At the DFT (r2SCAN) level, BaS$_4$O$_{13}$ (C2/c) shows an isochoric heat capacity (50 K) of 81 J/(mol K), an isochoric heat capacity (100 K) of 146 J/(mol K), an isochoric heat capacity (200 K) of 230 J/(mol K), an isochoric heat capacity (298 K) of 288 J/(mol K), an isochoric heat capacity (600 K) of 378 J/(mol K) and an isochoric heat capacity (1000 K) of 418 J/(mol K).

According to DFT (r2SCAN), Au7Sn2Ge2 (C2/m) has an energy above hull of 108 meV/atom, a cohesive energy of 3.42 eV/atom, a states at Fermi level of 0.37 per eV per atom, an unenhanced Sommerfeld coefficient of 9.7 mJ/(mol K²), a density of 12.92 g/cm³ and a formation energy with spin-orbit coupling of 0.060 eV/atom.